[HSE06] Cu4Al in P213, point defect Hg_Al, 1 in 8: density of states within about 0.4 eV of the Fermi level = 0.233 states/eV per atom